| Crystal | Symmetry | System | Functional | Volume [Å³ per atom] |
|---|---|---|---|---|
| YbBPO5 | P3_221 | - | r2SCAN | 11 |
| Ni3Ba | R-3m | under biaxial strain of +3% in the (0001) plane | MACE-MPA-0 (machine-learned potential) | 21 |
| MnTiO4 | P2_1/c | under biaxial strain of -1% in the (001) plane | PBEsol | 10 |
| SnAg2BaTeSe3 | P1 | - | r2SCAN+rVV10 | 29 |